HfNF (R-3m)
functional: HSE
volume of the unit cell (hexagonal axes, 18 atoms): 208.2 Å³
volume per atom: 11.56 Å³

Sc2FeCo3 (R-3m)
functional: HSE
volume of the unit cell (hexagonal axes): 263.1 Å³
number of atoms in the cell: 18

Co3ZnGa3 (Ia-3d)
functional: r²SCAN
volume of the unit cell: 1437 Å³
number of atoms in the cell: 112

Cu2Al2Te3S (C2)
functional: HSE
volume of the unit cell (16 atoms): 402.1 Å³